First-principles data

compound & symmetry & theory & remark & result \\
\hline
ZrNiAl & P-62m & r2SCAN & - & cell volume V 142.5 Å³; number of atoms in the cell 9 \\
Te & #148 & LDA & doubtful: it relaxed to a cell whose proportions differ from the given one's by over 8% & unit cell volume (hexagonal axes) 567.7 Å³; number of atoms in the cell 18; volume per atom 31.54 Å³ \\
Mn$_2$CrCGe & #140 & SevenNet-l3i5 (machine-learned potential) & - & unit cell volume (20 atoms) 221.9 Å³; volume per atom 11.09 Å³ \\
CrNiPt$_2$ & #47 & r2SCAN & - & cell volume V (4 atoms) 54.64 Å³; volume per atom 13.66 Å³ \\
Fe2Pd3Ag3 & P4mm & SevenNet-l3i5 (machine-learned potential) & - & unit cell volume (Z = 1) 123.8 Å³ \\
GaAlPBi & #1 & PET-OMat-S (machine-learned potential) & - & unit-cell volume (Z = 4) 427.1 Å³ \\
NaMnF3 & Pnma & r2SCAN & - & volume of the unit cell 250.0 Å³; number of formula units Z 4 \\
SrCu$_2$S$_2$ & #139 & optB88-vdW & - & unit cell volume (Z = 2) 182.3 Å³ \\
CrVO4 & P2/c & r²SCAN+U & - & conventional cell volume (12 atoms) 115.3 Å³ \\
As$_2$O & #59 & r²SCAN+rVV10 & - & volume of the conventional unit cell (6 atoms) 125.5 Å³ \\
Sr$_2$HgO$_2$Cl$_2$ & #12 & r2SCAN & - & conventional cell volume (Z = 2) 309.3 Å³ \\
MoV$_2$ & #141 & PBEsol & - & unit cell volume 166.4 Å³; number of atoms in the cell 12; volume per atom 13.86 Å³ \\
TaFe$_3$ & #160 & r2SCAN & - & volume of the unit cell (hexagonal axes) 472.3 Å³; number of formula units Z 9; volume per atom 13.12 Å³ \\
Pb3CdSe2Te2 & R-3m & GFN1-xTB (tight binding) & - & unit cell volume (hexagonal axes) 665.0 Å³; number of formula units Z 3; volume per atom 27.71 Å³ \\
Ba$_3$SrBe$_2$As$_4$ & #8 & PET-MAD-S 1.6 (machine-learned potential) & - & volume of the conventional unit cell 591.8 Å³; number of formula units Z 2 \\
Ag$_6$ZnBe$_2$Si$_3$Se$_{12}$ & #82 & r2SCAN & - & unit cell volume 1101 Å³; number of formula units Z 2 \\
U5IrTe3 & P63/mcm & PBE & - & cell volume V 440.8 Å³; number of atoms in the cell 18 \\
TiC & #186 & LDA & - & volume of the unit cell (8 atoms) 89.99 Å³; volume per atom 11.25 Å³ \\
Al$_2$Zr$_2$O$_7$ & #12 & r2SCAN & - & unit cell volume (22 atoms) 275.8 Å³; volume per atom 12.53 Å³ \\
6H-SiC & #186 & PBEsol & - & cell volume V (12 atoms) 124.0 Å³; volume per atom 10.33 Å³ \\
CrOBr & #59 & rev-vdW-DF2 & - & conventional cell volume (Z = 2) 104.3 Å³; volume per atom 17.38 Å³ \\
CeMoSi & #129 & MACE-MPA-0 (machine-learned potential) & - & cell volume 121.0 Å³; number of atoms in the cell 6 \\
ZrIrAs & #62 & r2SCAN & - & unit cell volume 199.4 Å³; number of atoms in the cell 12 \\
β-AgMgSb & #129 & r2SCAN & - & unit cell volume (Z = 2) 135.2 Å³ \\
ThPtIn & #189 & r2SCAN & - & volume of the unit cell (9 atoms) 209.6 Å³; volume per atom 23.29 Å³ \\
sulvanite Cu$_3$NbS$_4$ & - & r2SCAN & - & unit cell volume 164.6 Å³; number of formula units Z 1; volume per atom 20.58 Å³ \\
antifluorite K$_2$O & - & MACE-MPA-0 (machine-learned potential) & - & volume of the unit cell 276.1 Å³; number of atoms in the cell 12; volume per atom 23.01 Å³ \\
Y$_4$GaAs$_5$ & #44 & OFR2 & - & cell volume 610.6 Å³; number of formula units Z 2; volume per atom 30.53 Å³ \\
ScZr$_2$NiAu$_2$Al$_3$ & #38 & r2SCAN & - & unit cell volume 317.0 Å³; number of formula units Z 2; volume per atom 17.61 Å³ \\
Pb$_2$ZrTiO$_6$ & #123 & PBE+U & - & cell volume (10 atoms) 137.1 Å³ \\
BeZn3STe3 & R3m & r²SCAN+D3(BJ)-ATM & - & unit-cell volume (hexagonal axes, Z = 3) 583.2 Å³ \\
RbNb3Sn2Bi2 & R-3m & r2SCAN & - & unit cell volume (hexagonal axes) 1337 Å³; number of atoms in the cell 48 \\